DFT results

compound  observed  method  remark  result
Au(111) on SiC(11−20) (4H structure)  Au on SiC (15R): Schottky barrier for electrons = 1.45 eV (single crystal, n-type, terraced surface)  r2SCAN+rVV10 with HSE06 band edges  -  electron Schottky barrier 1.60 eV
film of Zr0.7Si0.3O1.71N0.19 on GaN  -  r2SCAN with hybrid band edges  a learned potential made the glass; this method failed a lab check: barrier for electrons  conduction-band offset ΔEc (Zr0.7Si0.3O1.71N0.19 relative to GaN) 1.897 eV
Pd20Te7(10-11)/Ta3N5(001) contact  -  r2SCAN+rVV10 with HSE06 band edges  this method failed a lab check: a barrier's change between two metals on one substrate  electron Schottky barrier 0.80 eV; hole Schottky barrier 1.43 eV
TiSi(001)/CaMg2Bi2(0001) contact  -  r2SCAN+rVV10 with HSE06 band edges  this method failed a lab check: a barrier's change between two metals on one substrate  electron Schottky barrier 0.554 eV
amorphous Ga0.8Ba0.2O1.4 on 4H-SiC  -  r2SCAN with hybrid band edges  a learned potential made the glass; this method failed a lab check: barrier for electrons  conduction-band offset ΔEc (Ga0.8Ba0.2O1.4 relative to 4H-SiC) -0.625 eV
Fe3O4(100)/ThCl4(001) contact  -  r2SCAN+rVV10 with HSE06 band edges  this method failed a lab check: a barrier's change between two metals on one substrate  electron Schottky barrier 0.914 eV; hole Schottky barrier 4.16 eV
Nb3Te on SiGe(110)  -  r2SCAN with HSE06 band edges  this method failed its lab check  electron Schottky barrier 0.63 eV; hole Schottky barrier 0.41 eV
P21212 Pd7Se4(010) on P-3m1 BaMg2P2(10-11)  -  r2SCAN+rVV10 with HSE06 band edges  this method failed a lab check: a barrier's change between two metals on one substrate  electron Schottky barrier 1.11 eV; hole Schottky barrier 0.65 eV
Sn(101)–ML WSe2 interface  -  r2SCAN+rVV10 with HSE06 band edges  this method failed a lab check: a barrier's change between two contacts, against spectra  electron Schottky barrier 0.94 eV; hole Schottky barrier 0.809 eV
Ag(100)/Pb2O3(10-1) contact  -  r2SCAN+rVV10 with HSE06 band edges  this method failed a lab check: a barrier's change between two metals on one substrate  electron Schottky barrier 0.338 eV; hole Schottky barrier 1.65 eV
Cu(110)–ML phosphorene interface  -  r2SCAN+rVV10 with HSE06 band edges  the sheet didn't stay whole; this method failed a lab check: a barrier's change between two contacts, against spectra  electron Schottky barrier 0.432 eV; hole Schottky barrier 1.086 eV
Pd2Si on CdSe(0001)  -  r2SCAN with HSE06 band edges  this method failed a lab check: a barrier's change between two contacts on one III–V crystal; this method failed a lab check: a barrier's change between two nitrides or other such compounds on Si or Ge  electron Schottky barrier 0.13 eV; hole Schottky barrier 1.29 eV
PtAl(110)/YPtSb(110) contact  -  r2SCAN+rVV10 with HSE06 band edges  this method failed a lab check: a barrier's change between two metals on one substrate  electron Schottky barrier 0.80 eV; hole Schottky barrier -0.16 eV
Sn(100) bonded to SrSnO3(001)  -  r2SCAN+rVV10 with HSE06 band edges  -  electron Schottky barrier 0.418 eV
Ir(111) bonded to HfSiO4(100)  -  r2SCAN+rVV10 with HSE06 band edges  -  electron Schottky barrier 3.14 eV
amorphous Al0.5Si0.5O0.39N0.91 on Si  -  r2SCAN with hybrid band edges  a learned potential made the glass; this method failed its lab check  conduction-band offset ΔEc (Al0.5Si0.5O0.39N0.91 relative to Si) 1.437 eV; valence-band offset ΔEv (barrier for holes) 2.355 eV
Fm-3m YB12(110) on Pnma YCrO3(100)  -  r2SCAN+rVV10 with HSE06 band edges  this method failed a lab check: a barrier's change between two metals on one substrate  electron Schottky barrier 1.49 eV; hole Schottky barrier 2.94 eV
film of C49-TiSi2 on BeTe(001)  -  r2SCAN with HSE06 band edges  this method failed a lab check: a barrier's change between two contacts on one III–V crystal; this method failed a lab check: a barrier's change between two nitrides or other such compounds on Si or Ge  electron Schottky barrier 1.53 eV; hole Schottky barrier 0.88 eV
Pm-3m FeCo(110) on P63/mmc WSe2(0001)  -  r2SCAN+rVV10 with HSE06 band edges  this method failed a lab check: a barrier's change between two metals on one substrate  electron Schottky barrier 0.612 eV; hole Schottky barrier 0.804 eV
TaMoN on 3C-SiC(110)  -  r2SCAN with HSE06 band edges  this method failed its lab check  electron Schottky barrier 0.18 eV; hole Schottky barrier 2.04 eV
Al(111) bonded to SrF2(110)  -  r2SCAN+rVV10 with HSE06 band edges  -  electron Schottky barrier 2.76 eV
the interface of NiSi2(111) on Si(111), type A  -  r²SCAN  an idealized interface; this method failed its lab check  barrier height for electrons (ΦB,n) 0.53 eV; Schottky barrier height to p-type material, φBp 0.25 eV
HfH2(112)/LiTa3O8(010) contact  -  r2SCAN+rVV10 with HSE06 band edges  this method failed a lab check: a barrier's change between two metals on one substrate  electron Schottky barrier 0.91 eV; hole Schottky barrier 3.99 eV
film of LuSi on Si(001), with B segregation  -  r2SCAN with HSE06 band edges  this method failed its lab check  electron Schottky barrier 0.33 eV; hole Schottky barrier 0.79 eV